glassy Si37B35H28 (density 2.081 g/cm³)
functional: r2SCAN
remark: a learned potential made the glass
static relative permittivity εr: 12.474

glassy 54.3TiO2-37SiO2-8.7Ta2O5 (mol%)
functional: r2SCAN
remark: a learned potential made the glass
static relative permittivity εr: 13.8

glassy Si0.5Al0.38B0.12O1.026N0.483
functional: r2SCAN
remark: a learned potential made the glass
static relative permittivity εr: 6.574

glassy 37BaO-23PbO-40TeO2 (mol%)
functional: r2SCAN
remark: a learned potential made the glass
static relative permittivity εr: 14.098

amorphous Si73Ba27 oxynitride with 11% N
functional: r2SCAN
remark: a learned potential made the glass
static relative permittivity εr: 8.530

glassy 53ZnO-30SnO2-17SiO2 (mol%)
functional: r2SCAN
remark: a learned potential made the glass
static relative permittivity εr: 12.481

glassy 80Al2O3-20Ta2O5 (mol%)
functional: r2SCAN
remark: a learned potential made the glass
static relative permittivity εr: 9.94

glassy 43.8HfO2-21.9La2O3-18.8Al2O3-15.6Ta2O5 (mol%)
functional: r2SCAN
remark: a learned potential made the glass
static relative permittivity εr: 19.077